Within r²SCAN+rVV10, α-NaSbS2 is found to have a crystallographic density Dx of 3.67 g/cm^3, an energy relative to competing phases of -59 meV per atom and an atomisation energy per atom of 3.33 eV per atom. In experiments on NaSbS2 (β, NaCl type, high-temperature modification, Fm-3m), the density is 3.6 g/cm³ (X-ray density).
SrCu4Sn2 [I4/mcm] was studied in DFT-r2SCAN, where its crystallographic density Dx equals 7.43 g/cm^3, its energy relative to competing phases equals 34 meV per atom, its atomisation energy per atom equals 3.65 eV per atom and its total DOS at the Fermi energy equals 0.29 per eV per atom.
Within DFT-PBEsol, B2NAs [P-4m2, #115] is found to have a crystallographic density Dx of 4.854 g/cm^3, an average nearest-neighbour interatomic distance of 1.773 Å, a unit-cell parameter a of 2.973 Å, a lattice parameter c of 4.278 Å and a mean distance between the boron site and the 2 closest atoms of 1.703 Å.
BaPd2Sb2 [I4/mmm, #139] was studied in DFT-r2SCAN, where its crystallographic density Dx equals 7.89 g/cm^3, its energy relative to competing phases equals 8 meV per atom, its atomisation energy per atom equals 3.92 eV per atom and its total DOS at the Fermi energy equals 0.39 per eV per atom.
Within DFT-r2SCAN, Li2C2O4 [P21/c, #14] is found to have a crystallographic density Dx of 2.20 g/cm^3, an energy relative to competing phases of 59 meV per atom and an atomisation energy per atom of 5.43 eV per atom.
LaNi2Sn2 [P4/nmm] was studied in DFT-r2SCAN, where its crystallographic density Dx equals 8.07 g/cm^3, its energy relative to competing phases equals -14 meV per atom, its atomisation energy per atom equals 4.50 eV per atom and its total DOS at the Fermi energy equals 0.65 per eV per atom.
Within DFT-r2SCAN, ZrFe2Ir4Pt [I4/mmm] is found to have a crystallographic density Dx of 16.66 g/cm^3, an energy relative to competing phases of 70 meV per atom, an atomisation energy per atom of 6.63 eV per atom and a total DOS at the Fermi energy of 0.46 per eV per atom.
BeAl2O4 [P-3m1, #164] was studied in DFT-r2SCAN, where its crystallographic density Dx equals 3.68 g/cm^3, its energy relative to competing phases equals 60 meV per atom and its atomisation energy per atom equals 6.36 eV per atom. Measurements on BeAl2O4 (chrysoberyl, Pnma) find a density of 3.7 g/cm³ (mineral specific gravity).
TaReB2 [Amm2, #38] was studied in DFT-r2SCAN, where its crystallographic density Dx equals 15.33 g/cm^3, its energy relative to competing phases equals 146 meV per atom, its atomisation energy per atom equals 7.48 eV per atom and its total DOS at the Fermi energy equals 0.39 per eV per atom.
CaFeMo2O8 [I-4, #82] was studied in DFT-r2SCAN, where its crystallographic density Dx equals 4.84 g/cm^3, its energy relative to competing phases equals 78 meV per atom and its atomisation energy per atom equals 5.66 eV per atom.
ThO(CN2) [C2/m, #12] was studied in DFT-r2SCAN, where its crystallographic density Dx equals 7.29 g/cm^3, its energy relative to competing phases equals 72 meV per atom and its atomisation energy per atom equals 6.88 eV per atom.
Within DFT-r2SCAN, TaCoGe [P4/nmm] is found to have a crystallographic density Dx of 12.39 g/cm^3, an atomisation energy per atom of 5.83 eV per atom and a total DOS at the Fermi energy of 0.34 per eV per atom.
Within r²SCAN+U+rVV10, MnGeO3 ilmenite is found to have a crystallographic density Dx of 5.61 g/cm^3 and an energy relative to competing phases of -17 meV per atom. Experiment gives MnGeO3 (orthopyroxene, Pbca) a density of 4.777 g/cm³ (calculated from lattice constants, X-ray diffraction).
Within DFT-r2SCAN, Sc8Ni2Ru3Rh3 [Pm-3m] is found to have a crystallographic density Dx of 6.97 g/cm^3, an energy relative to competing phases of -2 meV per atom, an atomisation energy per atom of 5.57 eV per atom and a total DOS at the Fermi energy of 0.35 per eV per atom.
Na3Mg2TaO6 [C2/m, #12] was studied in DFT-r2SCAN, where its crystallographic density Dx equals 5.00 g/cm^3, its energy relative to competing phases equals 7 meV per atom and its atomisation energy per atom equals 5.30 eV per atom.
Cd(IO3)2 [P21/c] was studied in r²SCAN+D4, where its crystallographic density Dx equals 5.75 g/cm^3. In the lab, Cd(IO3)2 (phase not stated) shows a density of 6.43 g/cm³ (298 K).
RbFe(SeO4)2 [P321, #150] was studied in r²SCAN+U, where its crystallographic density Dx equals 3.66 g/cm^3 and its energy relative to competing phases equals 48 meV per atom.
Within r²SCAN+U, β-NiUO4 is found to have a crystallographic density Dx of 8.26 g/cm^3 and an energy relative to competing phases of 5 meV per atom.
Within r²SCAN+U, Cs2CrBr4 [P4/mmm, #123] is found to have a crystallographic density Dx of 3.43 g/cm^3 and an energy relative to competing phases of 22 meV per atom.
Within DFT-PBE, ZrTa2Os3Si3 [Ima2, #46] is found to have a crystallographic density Dx of 13.38 g/cm^3, an energy relative to competing phases of -15 meV per atom, an atomisation energy per atom of 7.48 eV per atom and a total DOS at the Fermi energy of 0.50 per eV per atom.
Within r²SCAN+rVV10, V(OH)Cl·2H2O [Cm, #8] is found to have a crystallographic density Dx of 2.45 g/cm^3 and an atomisation energy per atom of 3.91 eV per atom.
SiBr2 [Cmcm, #63] was studied in r²SCAN+D4, where its crystallographic density Dx equals 3.10 g/cm^3.
BaAlO(BO3) [P3, #143] was studied in DFT-PBEsol, where its crystallographic density Dx equals 4.10 g/cm^3.
Within DFT-r2SCAN, ThCoH8 [Fm-3m, #225] is found to have a crystallographic density Dx of 7.77 g/cm^3, an atomisation energy per atom of 2.98 eV per atom and a total DOS at the Fermi energy of 0.317 per eV per atom.
Within DFT-r2SCAN, Mg2CdP2 [P-3m1, #164] is found to have a crystallographic density Dx of 3.66 g/cm^3, an energy relative to competing phases of 79 meV per atom and an atomisation energy per atom of 2.77 eV per atom.
Within r²SCAN+rVV10, fcc YH2 is found to have a crystallographic density Dx of 4.32 g/cm^3, an energy relative to competing phases of -26 meV per atom, an atomisation energy per atom of 3.83 eV per atom and a total DOS at the Fermi energy of 0.21 per eV per atom. In experiments on it, the density is 4.29 g/cm³ (fcc).
Within PBE+U, rock-salt CoO is found to have a crystallographic density Dx of 6.23 g/cm^3. Measurements on CoO (Fm-3m) find a density of 6.45 g/cm³ (fcc).
Within r²SCAN+rVV10, Cs2CaBr4 [I4/mmm, #139] is found to have a crystallographic density Dx of 3.68 g/cm^3, an energy relative to competing phases of 8 meV per atom and an atomisation energy per atom of 3.58 eV per atom.
Within DFT-PBE, GdNi3Sn2 [P6/mmm, #191] is found to have a crystallographic density Dx of 8.79 g/cm^3, an energy relative to competing phases of 106 meV per atom, an atomisation energy per atom of 4.39 eV per atom and a total DOS at the Fermi energy of 0.79 per eV per atom.
Within DFT-r2SCAN, TiSi [Cmmm, #65] is found to have a crystallographic density Dx of 4.39 g/cm^3, an energy relative to competing phases of 267 meV per atom, an atomisation energy per atom of 5.20 eV per atom and a total DOS at the Fermi energy of 0.52 per eV per atom. When TiSi (Pnma) is measured, the density is 4.21 g/cm³ (X-ray).
Within DFT-r2SCAN, PaSbO4 [Cm, #8] is found to have a crystallographic density Dx of 8.37 g/cm^3 and an atomisation energy per atom of 6.12 eV per atom.
Within DFT-r2SCAN, TiBeP [P-62m] is found to have a crystallographic density Dx of 4.05 g/cm^3, an energy relative to competing phases of 153 meV per atom, an atomisation energy per atom of 4.69 eV per atom and a total DOS at the Fermi energy of 0.58 per eV per atom.